Calculated properties

With PBEsol, we obtain for Mg2LaSi2 [#164] a unit-cell volume (5 atoms) of 120.1 Å³ and a volume per atom of 24.02 Å³. With OFR2, we obtain for RuIr7 [#187] a unit-cell volume of 112.7 Å³, a number of formula units Z of 1 and a volume per atom of 14.09 Å³. With r2SCAN+U, we obtain for CoO2 [#12] a unit-cell volume (Z = 8) of 251.0 Å³. With r2SCAN+rVV10, we obtain for CdRb4As2 [#166] a unit-cell volume (hexagonal axes) of 882.2 Å³, a number of atoms in the cell of 21 and a volume per atom of 42.01 Å³. With r²SCAN, we obtain for Sn2Be4O7 [#186] a unit-cell volume of 240.8 Å³ and a number of atoms in the cell of 26. With r²SCAN, we obtain for Ni4Co3Cr [#139] a unit-cell volume (Z = 2) of 172.8 Å³. Calculations on BiLi2K [#59] with r²SCAN yield a unit-cell volume of 232.9 Å³ and a number of formula units Z of 2. Calculations on Sc4Ge2N [#139] with PBEsol yield a unit-cell volume of 250.3 Å³, a number of atoms in the cell of 14 and a volume per atom of 17.88 Å³. Calculations on TaLaMg2O6 [#12] with PBEsol yield a unit-cell volume of 267.1 Å³, a number of atoms in the cell of 20 and a volume per atom of 13.35 Å³. With LDA, we obtain for TiZrN2 [#123] a unit-cell volume of 41.94 Å³ and a number of formula units Z of 1. With r²SCAN, we obtain for Rh2YLi2 [#139] a unit-cell volume of 166.0 Å³ and a number of formula units Z of 2. Calculations on NbTaP2O10 [#38] with PBEsol yield a unit-cell volume (28 atoms) of 377.9 Å³ and a volume per atom of 13.49 Å³. Calculations on Ga4Au4Ba [#87] with r²SCAN yield a unit-cell volume of 386.5 Å³ and a number of atoms in the cell of 18. Calculations on Al2ZnSiN4 [#121] with r²SCAN yield a unit-cell volume (Z = 2) of 165.1 Å³. With r²SCAN, we obtain for WHfO5 [#38] a unit-cell volume of 197.3 Å³ and a number of formula units Z of 2. Calculations on Sr2MnGaF9 [P21] with PBE+U yield a unit-cell volume (26 atoms) of 385.6 Å³ and a volume per atom of 14.83 Å³. With MACE-MPA-0 (machine-learned potential), we obtain for L10 PdFe a unit-cell volume (2 atoms) of 28.05 Å³ and a volume per atom of 14.02 Å³. With PBE, we obtain for NbRuO4 [#65] a unit-cell volume (12 atoms) of 136.7 Å³ and a volume per atom of 11.39 Å³. Calculations on SnO [Cmc21] with LDA (remark: doubtful: it relaxed to a cell whose proportions differ from the given one's by over 8%) yield a unit-cell volume of 262.0 Å³ and a number of formula units Z of 8. Calculations on InZrY2O [#123] with mBEEF yield a unit-cell volume (Z = 1) of 103.3 Å³. Calculations on AlHgSBr [#156] with HSE06+D3 yield a unit-cell volume (4 atoms) of 114.6 Å³. Calculations on Pt2GeSi2 [#11] with PET-MAD-S 1.6 (machine-learned potential) yield a unit-cell volume of 170.2 Å³, a number of atoms in the cell of 10 and a volume per atom of 17.02 Å³. Calculations on SnAuAg [#107] with OFR2 yield a unit-cell volume of 116.9 Å³ and a number of atoms in the cell of 6. Calculations on IrLi3O4 [#65] with PBEsol (remark: not the ground state) yield a unit-cell volume (16 atoms) of 143.1 Å³. Calculations on As2Sb2S3Te3 [#2] with PBE+D3(BJ) yield a unit-cell volume of 256.3 Å³ and a number of formula units Z of 1. Calculations on LiCuInAlTeS3 [P1] with HSE06 yield a unit-cell volume (8 atoms) of 181.4 Å³. With PET-MAD-S 1.6 (machine-learned potential), we obtain for Hg6SSe5 [#156] a unit-cell volume of 350.2 Å³, a number of atoms in the cell of 12 and a volume per atom of 29.19 Å³. Calculations on trigonal Se with PBE+SOC yield a unit-cell volume of 89.55 Å³ and a number of atoms in the cell of 3. Calculations on RhCo3Si2 [#189] with r²SCAN yield a unit-cell volume of 208.1 Å³ and a number of formula units Z of 3. With r²SCAN, we obtain for Pd5Ag2Te [I4mm] a unit-cell volume (Z = 2) of 265.1 Å³ and a volume per atom of 16.57 Å³. Calculations on Ni2SSe [#166] with vdW-DF yield a unit-cell volume (hexagonal axes, 12 atoms) of 182.8 Å³. With r2SCAN+D3(BJ), we obtain for AgMgAsO4 [#63] a unit-cell volume of 332.5 Å³, a number of formula units Z of 4 and a volume per atom of 11.87 Å³.